Simulation summary

At the r²SCAN+U level, HfTi2O5 (Cc) shows a maximum local magnetic moment of 0.64 μ_B, a J<sub>s</sub> of 0.00 T and a lowest energy among non-FM spin configurations, referenced to FM of -11 meV per magnetic atom.
At the HSE level, Gd7HfV7SiO32 (Fmm2) (remark: the magnetic order is undecided) shows a maximum local magnetic moment of 6.91 μ_B, a J<sub>s</sub> of 0.13 T and a lowest energy among non-FM spin configurations, referenced to FM of -1 meV per magnetic atom.